{"formula": "CaAl2Si2O8", "sg": "P-1", "xc": "DFT-r2SCAN", "electron effective mass m* [mₑ]": 0.49}